Computed values

Within r²SCAN, AgF6MgRh [P-31c] is found to have an average vibrational frequency of the silver atoms of 87 1/cm, an average vibrational frequency of the magnesium atoms of 333 1/cm, an average vibrational frequency of the rhodium atoms of 251 1/cm and an average vibrational frequency of the fluorine atoms of 314 1/cm.
Within r²SCAN, strontium metaborate (SrB2O4) [Pbcn] is found to have an average vibrational frequency of the strontium atoms of 140 1/cm, an average vibrational frequency of the boron atoms of 909 1/cm and an average vibrational frequency of the oxygen atoms of 515 1/cm.
Fe3O13P3Sr [P21/m] was studied in r²SCAN+U, where its average vibrational frequency of the strontium atoms equals 134 1/cm, its average vibrational frequency of the iron atoms equals 251 1/cm, its average vibrational frequency of the phosphorus atoms equals 641 1/cm and its average vibrational frequency of the oxygen atoms equals 501 1/cm.
C40 tantalum disilicide was studied in r²SCAN, where its average vibrational frequency of the tantalum atoms equals 157 1/cm and its average vibrational frequency of the silicon atoms equals 312 1/cm.
4H(a)-tantalum(IV) selenide was studied in r²SCAN+rVV10, where its average vibrational frequency of the tantalum atoms equals 135 1/cm.
langasite-type Ba3Ga2Ge4O14 was studied in r²SCAN, where its average vibrational frequency of the barium atoms equals 107 1/cm, its average vibrational frequency of the gallium atoms equals 250 1/cm, its average vibrational frequency of the germanium atoms equals 289 1/cm and its average vibrational frequency of the oxygen atoms equals 455 1/cm.
Within r²SCAN+rVV10, orthorhombic palladium diselenide is found to have a phonon band centre of 158 1/cm, a Debye temperature θD from the average phonon frequency of 304 K, a max. phononic bandgap width of 0 1/cm, a zero-point energy correction of 29.4 meV per atom and a constant-volume specific heat capacity at 298 K of 0.267 J/g·K.
Cu2GaMnSe4 [I-4] was studied in r²SCAN, where its average vibrational frequency of the copper atoms equals 130 1/cm, its average vibrational frequency of the manganese atoms equals 172 1/cm, its average vibrational frequency of the gallium atoms equals 167 1/cm and its average vibrational frequency of the selenium atoms equals 154 1/cm.